Pb₂AlTaO₆ (P4/mmm, no. 123) by DFT (LDA) => unit cell volume 119.0 Å³, number of formula units Z 1, volume per atom 11.90 Å³
D03 Fe3Ga (Fm-3m) by optB88-vdW => unit cell volume (Z = 4) 189.1 Å³
BaPtTe (Cmcm, no. 63) by PET-MAD-S 1.6+D3(BJ) (machine-learned potential) => unit cell volume (12 atoms) 344.2 Å³
Mg₄LaCd (P4/mmm, no. 123) by HISS => unit cell volume 150.5 Å³, number of atoms in the cell 6
Sn₄S₂TeSe (Pm, no. 6) by rVV10 => unit cell volume 232.9 Å³, number of formula units Z 1
WMoNi₂ (P4/mmm, no. 123) by SevenNet-l3i5 (machine-learned potential) => unit cell volume (4 atoms) 53.38 Å³
Pb₄Nb₃Se₆ (P31m, no. 157) by r2SCAN+rVV10 => unit cell volume 335.7 Å³, number of formula units Z 1
TiCu2Al4 (R3m) by EAM (force field) => unit cell volume (hexagonal axes, 21 atoms) 329.1 Å³